Compound & Space group & Case & Method & Remark & Result & measured \\
\hline
MgScCrS4 & #74 & - & DFT (r2SCAN) & - & density ρ 2.93 g/cc; energy relative to competing phases 27 meV/atom; cohesive energy 4.62 eV atom⁻¹ & - \\
InGa2TeSSe & #8 & - & HISS & - & calculated electronic band gap 1.74 eV & - \\
Y5RuRh2 & #55 & - & DFT (r2SCAN) & - & plasma energy ħω_p 2.27 eV; rms band velocity at the Fermi level 2.80 ×10⁵ m/s; figure of merit ρ0λ 28.8 ×10⁻¹⁶ Ω m²; ħω_p,min 2.20 eV; maximum plasma frequency 2.35 eV; ρλ product along the best axis 27.9 ×10⁻¹⁶ Ω m² & - \\
Er3Si5 deposited on Si (100), with N segregated at the interface & - & - & DFT (r2SCAN) & - & energy per unit interface area 0.53 J m⁻² & - \\
beta-SiC & - & calculated at 300 K & DFT (r2SCAN) & - & phonon thermal conductivity (κph) 490 W m-1 K-1; lattice thermal conductivity without isotope scattering 570 W m-1 K-1; lattice thermal conductivity at a grain size of 100 nm 120 W m-1 K-1; phonon thermal diffusivity Dph 230 mm²/s; volumetric heat capacity at constant volume 2.14 MJ/(m³ K); anharmonic phonon linewidth as a percentage of phonon frequency (weighted by heat capacity) 0.13 & thermal conductivity = 4.9 W/(cm K) (β) \\
MgMoN2 & P63/mmc & - & DFT (r2SCAN) & - & lowest zone-center optical phonon frequency (negative if imaginary) 124.6 cm^-1; κl,avg (300 K) 53.29 W m-1 K-1; lattice thermal conductivity κ⊥ (normal to c) at 300 K 65.12 W m-1 K-1; lattice thermal conductivity in the c direction at 300 K 29.64 W m-1 K-1; mean phonon thermal conductivity κph at 300 K, excluding phonon-isotope scattering 64.80 W m-1 K-1 & - \\
ordered In0.5Al0.5SiS3 & #1 & - & hybrid DFT (HSE06) & - & calculated min. direct gap 3.93 eV & - \\
KSb & #14 & Sb-site Te, on the 4e position, fractional coordinates 0.32, 0.6, 0.29 & r²SCAN+rVV10 with HSE06 band edges & - & ZPL energy for electron capture by the +1 charge state 0.68 eV; lattice relaxation energy for electron capture by the +1 charge state 0.33 eV; mean phonon energy ħω for electron capture at q = +1 12 meV; lower bound on the Huang–Rhys factor S for electron capture in charge state +1 28.9; classical activation energy for non-radiative electron capture by a centre of charge +1 0.09 eV; vertical emission energy for radiative electron capture by the +1 state 0.34 eV & - \\
NaRuO2 & #227 & - & SCAN & - & formation energy from the elements -1.35 eV atom⁻¹ & - \\
Y2Pd3ZnGe4 & #115 & - & DFT (r2SCAN) & - & shear modulus 31.8 GPa; Young modulus 87.3 GPa; lateral contraction ratio ν 0.37; density ρ 7.77 g/cc; K 113 GPa; universal anisotropy index A^U 1.1 & - \\
Cu2NiO2 & #15 & - & a test of r²SCAN+U's magnetic order (no splitting calculated) & not an altermagnet & average altermagnetic splitting ⟨ΔE⟩ from HSE06 0.000 eV & - \\
KFeAlH6 & P312 & - & evGW0@PBEsol & - & calculated minimum direct band gap 2.397 eV & - \\
epsilon-Fe2O3 & - & - & r²SCAN+U & - & E above hull 34 meV/atom; density ρ 4.97 g/cc & Fe2O3 (haematite, R-3c): density = 5.2 g/cm³ \\
Li4WO5 & #2 & W monovacancy & r²SCAN with HSE06 band edges & - & unpaired-electron count n_unp at a net charge of -5 1; unpaired-electron count n_unp at a net charge of -6 0.00 & - \\
La6Mg23C & #225 & - & DFT (r2SCAN) & - & mean Bader charge on lanthanum atoms 1.12 e; mean Bader charge on carbon atoms -2.06 e & - \\
Ni6Zn2N & #225 & - & r²SCAN+rVV10 & - & formation energy from the elements -0.19 eV atom⁻¹ & - \\
Ni2ZrGe2 & #139 & - & MACE-MPA-0 (machine-learned potential) & - & lowest zone-center optical phonon frequency (negative if imaginary) 86.71 cm^-1 & - \\
alpha-Fe & - & - & PBEsol+DMFT & - & max. long-lived d moment (PM state) 1.645 μB; maximum equal-time d-shell moment 2.279 μB & - \\
LiCuThSe3 & Cmcm & - & DFT (r2SCAN) & - & band center ε_4p − E_VBM of occupied Se states -2.45 eV & - \\
TaGe2 & P6222 & +0.75% shear strain between [0001] and [1-100] & PBEsol+SOC & - & electronic density of states near the Fermi level (within about 0.2 eV) 0.370 states/eV per atom & - \\
Ni0.25Cu0.75WO4 & #13 & disordered solid solution & r²SCAN+U & The cell didn't keep the structure that is given, since it was strained by 5%, so its values are those of a distorted form & E_mix 6.8 meV/atom; symmetric Margules parameter W 0.218 eV per shared site; density ρ 7.84 g/cc & - \\
Ba2InGaO5 & #46 & - & DFT (r2SCAN) & doubtful & mean high-frequency relative permittivity 3.960; isotropically averaged refractive index n(λ → ∞) 1.990 & - \\
P63/mmc Ti(0001) on Fm-3m Cu(110), fit 4 & - & - & r²SCAN+rVV10 & - & work of separation per unit area 4.12 J m⁻²; shortest distance across the interface 2.52 Å; CPD 0.221 eV & - \\
RbK2GaSb2 & Ibam & 121Sb Mössbauer spectrum & r²SCAN+rVV10 & - & antimony isomer shift referenced to InSb 0.51 mm/s; e²qQ for Sb 10.23 mm/s; antimony electric field gradient (Vzz) -23.3 ×10²¹ V/m²; EFG asymmetry parameter η at the Sb site 0.52 & - \\